Calculated properties

## tetragonal Ac₂SrS₂H₄ (#139)
GGA-PBEsol results
conventional cell volume (18 atoms): 330.7 Å³

## tetragonal CoMn₂Ge (#123)
HSE12 results
remark: doubtful: it relaxed to a cell whose proportions differ from the given one's by over 8%
unit cell volume: 60.79 Å³
number of formula units Z: 1

## rhombohedral Lu₈O₈H₇F (#160)
HSE results
cell volume (hexagonal axes): 859.2 Å³
number of formula units Z: 3
volume per atom: 11.93 Å³

## Na3As-type Na₃P
MACE-MPA-0 (machine-learned potential) results
volume of the conventional unit cell (Z = 2): 187.8 Å³